Computed values

Within r²SCAN, lithium-intercalated graphite (C<sub>6</sub>Li) is found to have a C 2p orbital occupancy per atom of 2.9 and a centre of gravity of the occupied C 2p states with respect to the Fermi energy of -8.08 eV.